Simulation summary

Calculations on chromium iridium oxide (CrIrO4) (space group Cmmm, orthorhombic) with r2SCAN+U yield a conventional cell volume of 122.5 Å³ and a number of atoms in the cell of 12.